r2SCAN gives Al₂ZnSe₃S (P1) a C_V,m at 50 K of 45.5 J/(mol K), a C_V,m at 100 K of 93.1 J/(mol K), a C_V,m at 200 K of 140.0 J/(mol K), a C_V,m at 298 K of 156.8 J/(mol K), a C_V,m at 600 K of 169.4 J/(mol K) and a C_V,m at 1000 K of 172.9 J/(mol K).